DFT-HSE06 predicts that LaCm(PO4)2 in I-4m2 has a calculated band gap of 6.90 eV.
r2SCAN with HSE06 band edges predicts that a magnesium-on-lithium substitution in LiVO2(TeO3) in P212121 (defect formation energy minimized over growth conditions) has a formation energy with Fermi level at valence band top (charge +1) of -2.19 eV and a formation energy with Fermi level at valence band top (charge 0) of 0.57 eV.
DFT-r2SCAN gives In3GaSbAs3 in R3m a density of 5.523 g/cm³, a mean distance to the nearest neighbour of 2.599 Å, a lattice constant a of 4.324 Å, a lattice constant c of 42.37 Å and a mean distance from the Sb site to its 4 nearest neighbours of 2.698 Å.
DFT-r2SCAN gives NaTl3Be2F8 in P-3m1 an electron density of states mass of 1.2 m_e, an effective density of conduction states at 300 K of 3.4e+19 per cm³, a distance to the next conduction band of 0.95 eV, a hole mass of 2.2 m_e, a hole density of states mass of 5.6 m_e and an effective density of valence states at 300 K of 3.3e+20 per cm³.
r2SCAN+rVV10 predicts that Si16.7Te16.7O66.7 glass (remark: a learned potential made the glass) has a density of 4.12 g/cm³.
r2SCAN+rVV10 gives VZr2S3Se3 in P3m1 a lowest optical phonon at the zone centre (negative if imaginary) of -204.8 cm⁻¹.
DFT-HSE06 predicts that VRu3 in Pm-3m has a bulk modulus of 322 GPa.
r2SCAN+rVV10 predicts that Rb2AgU3Se8 in Cm has a band centre from the Fermi level (filled shells, U 5f) of -1.00 eV, an electrons per atom (filled shells, Se 4p) of 4.5 and a band centre from the Fermi level (filled shells, Se 4p) of -2.45 eV.
r2SCAN+rVV10 predicts that Cu(111) on Mo2C(110) (ζ-Fe2N structure) has a work of separation of 3.31 J/m², a work of adhesion (at most twice the metal's surface energy) of 3.31 J/m², a contact angle of 38.4 degrees and a spacing of 1.76 Å. In experiments on Cu on Mo2C, the work of adhesion is 2.5 J/m² (1373 K, liquid metal, nonreactive, contact angle).
r2SCAN with HSE06 band edges predicts that a zirconium-on-gallium substitution in beta-gallia in C2/m (most favourable growth environment for this defect, position 4i, (x, y, z) = (0.34, 0, 0.19)) (remark: further charges may be stable) has a formation energy with Fermi level in mid gap of -0.45 eV.
DFT-r2SCAN gives Hf3Ni2CuZn3 in P-62m a mean Bader charge (Hf) of 1.59 e, a mean Bader charge (Ni) of -1.43 e, a mean Bader charge (Cu) of -0.72 e and a mean Bader charge (Zn) of -0.40 e.
r2SCAN+rVV10 gives CsScTe3 in Cmcm a density of 4.97 g/cm³, an energy above competing phases of 157 meV/atom, a cohesive energy of 3.55 eV/atom and a states at Fermi level of 0.63 per eV per atom.
DFT-r2SCAN gives YZn4 in I4/mmm a wavelength (dip in reflectance) of 490 nm and a reflectance (dip in reflectance) of 40 %.
SevenNet-0 (machine-learned potential) gives the WPt2Ni2 (100) surface in C2/m (9.0 Å thick film) a surface energy of 2.59 J/m².
r2SCAN+rVV10 shifted to the HSE06 gap predicts that Ba2BiInTe5 in Cmc21 has a refractive index at 589 nm (along a) of 4.17, a refractive index at 589 nm (along b) of 3.48 and a refractive index at 589 nm (along c) of 3.74.
r2SCAN with HSE06 band edges predicts that a potassium-on-barium substitution in BaTe4O9 in C2/c (defect formation energy minimized over growth conditions) (remark: further charges may be stable) has a formation energy with Fermi level at valence band top (charge -1) of 2.00 eV.
r2SCAN+rVV10 with HSE06 band edges predicts that an iron-on-tellurium substitution in smirnite (Bi2O2(TeO3)) (defect formation energy minimized over growth conditions) has a formation energy with Fermi level in mid gap of 2.32 eV.
AMSET (on r2SCAN's bands) gives kesterite Ag2ZnSnTe4 a mobility of electrons in the cell of 2925.0 cm²/(V s) and a mobility of holes in the cell of 175.9 cm²/(V s).
r2SCAN+rVV10 gives K2PbPuTe4 in P2/m an electron mass (at 14° from c) of 16 m_e, an electron mass (along b) of 19 m_e and an electron mass (at 14° from the normal to the bc plane) of 34 m_e.
HSE06+BSE gives thortveitite-type scandium digermanate (under biaxial strain of -1.5% in the (100) plane) a binding energy of the lowest direct exciton of 0.804 eV, an energy of the lowest bright exciton of 5.562 eV and a refractive index at 589 nm with excitons of 1.965. Experiment gives unstrained Sc2Ge2O7 (C2/m) a refractive index of 1.847.
DFT-HSE06 predicts that the random-alloy phase of In0.1Ga0.9TaO4 in P2/c has a calculated band gap with spin-orbit coupling of 5.19 eV, a calculated least direct gap of 5.44 eV and a calculated gap bowing of -0.04 eV.
DFT-r2SCAN predicts that HfZrAuN in Cmcm (remark: metallic, and in good metals electrons carry most of the heat) has a bulk over shear modulus of 2.08, a longitudinal sound speed of 4.93 km/s, a transverse sound speed of 2.67 km/s, a mean sound speed of 2.98 km/s, a Debye temperature of 353 K and a minimum lattice thermal conductivity of 0.91 W/(m K).
r2SCAN+U+rVV10 gives TlPbMn2Cl8 in P-3 a formation energy of -1.26 eV per atom.
WC predicts that a two-dimensional structure of SnGe5S6 (remark: doubtful: it includes the strain energy of another functional's geometry) has an energy of mixing from GeS and SnS as such sheets of 4.738 meV/atom.